With PET-MAD-S 1.6 (machine-learned potential), we obtain for Mg₃SSe₂ [Immm] a unit cell volume (12 atoms) of 234.9 Å³ and a volume per atom of 19.57 Å³. With PBEsol, we obtain for NiAs-type MgTe a cell volume of 103.1 Å³ and a number of atoms in the cell of 4. Calculations on Ni3In3Sb2 [Pmm2] with MACE-MPA-0 (machine-learned potential) yield a unit-cell volume of 168.9 Å³ and a number of atoms in the cell of 8. Calculations on Sr3CoTi2O9 [P-3m1] with r²SCAN+U yield a unit cell volume of 171.9 Å³ and a number of atoms in the cell of 15. Calculations on C₁₃H₁₇ClN₂O₃S [P-1] with r²SCAN+rVV10 yield a unit-cell volume (Z = 2) of 676.4 Å³ and a volume per atom of 9.140 Å³. With PET-OMat-S (machine-learned potential), we obtain for Ag2ZnGeSe4 [Fmm2] a cell volume V (Z = 4) of 823.9 Å³. Calculations on α′-Ag₃In [Pm-3m] with SevenNet-l3i5 (machine-learned potential) yield a unit-cell volume of 76.37 Å³ and a number of atoms in the cell of 4. With r2SCAN, we obtain for PaPd₂Bi [Fm-3m] a unit-cell volume (16 atoms) of 334.1 Å³. Calculations on CaNi₂Si₂ [I4/mmm] with PBE yield a conventional cell volume (10 atoms) of 154.7 Å³. Calculations on antiperovskite Ca₃SnO [Pm-3m] with PBE yield a unit cell volume of 113.3 Å³ and a number of atoms in the cell of 5. Calculations on Ge₅SnN₈ [I-4] with LDA yield a volume of the conventional unit cell of 326.0 Å³ and a number of formula units Z of 2. With PBE, we obtain for B2 RhAl [Pm-3m] a unit-cell volume (2 atoms) of 27.04 Å³ and a volume per atom of 13.52 Å³. With r2SCAN, we obtain for Y₅AgAu₄ [P4/mmm] a volume of the unit cell of 232.1 Å³ and a number of atoms in the cell of 10. Calculations on LiLa₃Mg₂Ag₃As₆ [P1] with r2SCAN yield a cell volume V (15 atoms) of 354.1 Å³. Calculations on Ba₁₅Cu₈CoO₂₄ [P1] with r²SCAN+U yield a volume of the unit cell (48 atoms) of 809.8 Å³. With PET-MAD-S 1.6 (machine-learned potential), we obtain for SrLa₂P₂Cl₂ [Cc] a unit cell volume (Z = 4) of 750.0 Å³.